Computed values

[r²SCAN+rVV10] C4H14N2O7S2Zn (P-1): modulus of elasticity in shear = 12.1 GPa, Young's modulus = 31.2 GPa, Poisson's ratio = 0.28, density ρ = 2.13 g/cm^3, bulk modulus under hydrostatic loading = 23.7 GPa, universal anisotropy = 0.34
[r2SCAN] thorium telluride (Th3Te) (P4/nmm): modulus of elasticity in shear = 23 GPa, Young's modulus = 62 GPa